First-principles data

GGA-PBE predicts that cubic Rb2WI6 (Fm-3m) has a cell volume (Z = 4) of 1533 Å³. PET-OMat-S (machine-learned potential) gives orthorhombic RuCoNiSi6 (Imm2) a cell volume V (Z = 2) of 248.9 Å³. r²SCAN predicts that hexagonal WBe71 (P-62m) has a cell volume V of 585.4 Å³ and a number of formula units Z of 1. HSE06+D3(BJ) gives V2TiS5Te (P3m1) a unit cell volume of 161.9 Å³ and a number of formula units Z of 1. r2SCAN+rVV10 gives tetragonal Ba2SeO5 (I4mm) a cell volume V (Z = 2) of 269.0 Å³ and a volume per atom of 16.81 Å³. r2SCANh predicts that triclinic Ba2B10O17 (P-1) has a unit cell volume of 622.3 Å³, a number of formula units Z of 2 and a volume per atom of 10.73 Å³. PBEsol+D3(BJ) gives tetragonal MgZnSn2As4 (I-4) a cell volume V of 416.1 Å³ and a number of formula units Z of 2. GGA-PBEsol gives tetragonal CoPt4Fe3 (I4/mmm) (remark: not the ground state; doubtful) a unit cell volume (Z = 2) of 212.7 Å³. r²SCAN predicts that tetragonal TiW2Au (P4/nmm) has a unit cell volume (Z = 2) of 129.2 Å³. rSCAN predicts that tetragonal Sn3Pb5O8 (I4mm) has a cell volume V (Z = 2) of 621.3 Å³. r²SCAN predicts that monoclinic Tl2ZnNp3O12 (C2/m) has a unit-cell volume of 623.5 Å³, a number of formula units Z of 2 and a volume per atom of 17.32 Å³. PET-OMAD-S (machine-learned potential) predicts that CuPt-type InGaP2 has a unit cell volume (hexagonal axes) of 272.9 Å³ and a number of atoms in the cell of 12. GGA-PBE predicts that tetragonal NbAl (I41/amd) has a unit cell volume of 135.4 Å³ and a number of atoms in the cell of 8. GGA-PBE predicts that tetragonal Ba3SrSc2Nb2O12 (P4mm) has a unit cell volume of 283.4 Å³ and a number of formula units Z of 1. r²SCAN predicts that orthorhombic Lu7Pd2Te2 (Imm2) has a unit cell volume of 559.5 Å³ and a number of formula units Z of 2. r²SCAN predicts that cubic RhCuAl2 (Fm-3m) has a conventional cell volume (16 atoms) of 210.4 Å³.